B2 nickel monoaluminide (wavelength: 555, thickness: 200) was studied in PBEsol, where its b* color value (+ yellow, − blue) equals -14, its chroma equals 15, its flat-surface solar absorptance equals 38 %, its T<sub>vis</sub> (daylight, 200 nm thick film) equals 0.00 %, its width of the energy window where the principal components of Re ε differ in sign equals 0.00 eV and its polarization-dependent reflectance difference (555 nm) equals 0 points.